At the r²SCAN+SOC level, wurtzite-stannite Ag₂HgSnSe₄ (remark: The undoped crystal's own electrons and holes change the coefficient by 10 μV/K or more up to 10¹⁹ per cm³ at 300 K, up to 10²⁰ at 600 K and up to 10²⁰ at 900 K, and the second set's often at heavier doping and lower temperature too. Those values, of which some even have their sign reversed, hang on the gap, and on giving electrons and holes the same relaxation time. r2SCAN usually makes a gap too narrow. HSE06 gives these bands a gap of 0.41 eV) shows an intrinsic conductivity per unit relaxation time (σ/τ) at T = 300 K of 0.66 ×10¹⁸ per Ω m s, an intrinsic conductivity per unit relaxation time (σ/τ) at T = 600 K of 1.7 ×10¹⁸ per Ω m s and an intrinsic conductivity per unit relaxation time (σ/τ) at T = 900 K of 3.0 ×10¹⁸ per Ω m s.

At the r2SCAN level, PtGe₂ (Cmce, no. 64) shows a shear modulus G of 27.3 GPa, a tensile modulus of 76.7 GPa, a Poisson ratio (ν) of 0.41, a crystallographic density Dx of 10.8 g/cm^3, an inverse volume compressibility of 135 GPa and a universal anisotropy of 8.0.

At the r2SCAN level, Ca₂Mg(BO₃)₂ (C2/m, no. 12) shows a crystallographic density Dx of 3.24 g/cm^3, an energy above the convex hull of competing phases of 7 meV per atom and a cohesive energy of 6.26 eV per atom.

At the r²SCAN+U level, NiV₂O₆ (C2/c, no. 15) shows a band-gap shift per unit pressure of -30.9 meV/GPa, a computed band gap volume deformation potential of 2.17 eV, a d(log moment)/d(log volume) of -0.05 and an inverse volume compressibility of 70.3 GPa.

According to r2SCAN, a randomly mixed alloy of Ir₀.₄₉₂Cu₀.₅₀₈ (Fm3̄m, no. 225) has an energy of mixing of 109.5 meV per atom, an interaction parameter Ω of 0.438 eV per shared site, a crystallographic density Dx of 16.14 g/cm^3 and an excess volume relative to Vegard's law of 2.4 %.

According to r2SCAN, La₅Ni₂Pd₅ (C2/m, no. 12) has a width of the hyperbolic region of 0.00 eV and a mean imaginary dielectric constant ε₂ due to interband transitions at wavelengths of 800 to 2500 nm of 32.

According to r2SCAN, Co₂₁PdAl₁₇Te₂ (R3m, no. 160) has a crystallographic density Dx of 6.86 g/cm^3, an energy above the convex hull of competing phases of 53 meV per atom, a cohesive energy of 4.54 eV per atom and a Fermi-level density of states of 0.35 per eV per atom.

At the r²SCAN+rVV10 level, melt-quenched amorphous HfBaON (26.3 at.% Hf, 16.8 at.% Ba, 31.9 at.% O and 25 at.% N) (remark: a learned potential made the glass) shows a Cahill-Pohl minimum thermal conductivity at 300 K of 0.61 W m-1 K-1, a high-temperature k_min from the Cahill model of 0.64 W m-1 K-1, a vL of 3.80 km/s and a shear-wave velocity VS of 1.94 km/s.

According to r²SCAN with HSE06 band edges, a Ge interstitial in chalcopyrite BeGeN₂ has an acceptor ionization energy (0/−1) of 3.67 eV and an acceptor level (0/−1) below Ec of 0.79 eV.

At the r2SCAN level, FeCo₆ (C2/m, no. 12) shows a magnetization M of 2.05 μB per atom.

According to r2SCAN, Y₂Zr₄Ga₃N₃ (C2/c, no. 15) has an electric field gradient Vzz at Y of 4.13 ×10²¹ V/m² and an EFG asymmetry (Y) of 0.10.

At the SG4 level, Ti6GaSi (Pm-3) shows a D(E) averaged from about 0.2 eV below to about 0.2 eV above EF of 1.369 states/eV per atom.